Simulation summary

Q: What does PBEsol give for TiCaGeO5 (C2/c, monoclinic)?
A: The cell volume V (32 atoms) is 385.0 Å³.

Task: estimate the LDA result for Ta3Mg (P4/mmm).
Answer: volume of the conventional unit cell 70.54 Å³ and number of formula units Z 1